Calculated properties

hexagonal NbCoB (P-62m, hexagonal), double counting: fixed, kelvin: 600; r2SCAN+DMFT at 600 K with a fixed double counting, paramagnetic; DMFT bandgap Eg in the PM phase: 0.0 eV
tetragonal Ba11Os4O24 (I4_1/a, tetragonal); DFT (r2SCAN); Ba 5p orbital occupancy per atom: 5.9; barium 5p band centre (filled states only, valence band top at zero): -11.97 eV; Os 5d orbital occupancy per atom: 4.9; osmium 5d band centre (filled states only, valence band top at zero): -5.70 eV; O 2p orbital occupancy per atom: 5.0; oxygen 2p band centre (filled states only, valence band top at zero): -3.26 eV
Li2BaGeSe2S2 (C2); DFT (r2SCAN); electric field gradient Vzz at Se: 32.5 ×10²¹ V/m²; EFG asymmetry (Se): 0.07; electric field gradient Vzz at S: 14.2 ×10²¹ V/m²; EFG asymmetry (S): 0.04; S quadrupolar coupling constant CQ (absolute value): 23.9 MHz; highest ν_NQR(S): 11.9 MHz
Sc2HfGe2 (P4/mbm); DFT (r2SCAN); unscreened Drude ħω_p: 2.85 eV; minimum principal-axis bare plasma energy ħω_p,min: 2.46 eV; lowest volume plasmon energy Ep: 16.36 eV; solar-weighted absorptance of an optically thick sample: 50 %; visible light transmission (VLT) through a 10 nm film: 30 %; width of the photon-energy range with hyperbolic dispersion: 0.00 eV
C8H4N2S2 (P21/c); r2SCAN+rVV10; Bader partial charge averaged over C sites: 0.20 e; Bader partial charge averaged over H sites: 0.12 e; Bader partial charge averaged over N sites: -1.28 e; Bader partial charge averaged over S sites: 0.23 e
cubic YRh2In (Fm-3m, cubic); DFT (r2SCAN); lightness (L*): 74; CIE a*: -7; b* value: 2; C*: 7
Ti3Ir on c-BN(001); DFT (r2SCAN); γ_int: 2.14 J/m²
hexagonal CaPtSn (P-62m, hexagonal); DFT (r2SCAN); worst-axis ρ0λ: 23.3 ×10⁻¹⁶ Ω m²
gallium nitride with an amorphous Tm0.8Y0.2O1.5 overlayer; r2SCAN with hybrid band edges (remark: a learned potential made the glass; 4f levels left out); hole injection barrier: 1.368 eV
tetragonal Ag5In4 (I4/mmm, tetragonal); DFT-PBEsol; volume per atom: 19.4 Å3/atom
tetragonal ZrAg2Au (I-4m2, tetragonal); DFT (r2SCAN); electric field gradient Vzz at Zr: 3.50 ×10²¹ V/m²; EFG asymmetry (Zr): 0.00; Zr quadrupolar coupling constant CQ (absolute value): 14.9 MHz; highest ν_NQR(Zr): 4.47 MHz
amorphous Ge45As17Se38; r2SCAN+rVV10 (remark: a learned potential made the glass); ρ: 4.80 g cm⁻³
trigonal AgPuSnCl6 (P-31c, trigonal); r2SCAN+U; hull distance: 41 meV per atom; mass density: 4.37 g cm⁻³
hexagonal MnRhGe (P-62m, hexagonal); r2SCAN with spin–orbit coupling; magnetocrystalline anisotropy constant: -0.89 MJ/m³; magnetic anisotropy ΔE: -0.25 meV per magnetic atom; spin magnetization: 1.06 T
tetragonal BeHg3S4 (I-42m, tetragonal), biaxially strained by +1% in the (001) plane; DFT-PBEsol; lowest q = 0 optical phonon frequency ν_opt (minus sign if imaginary): 31.01 cm-1
monoclinic Sr3Zn2In4 (C2/m, monoclinic); DFT (r2SCAN); ε′(633 nm): -4.2; ε2 at 633 nm: 19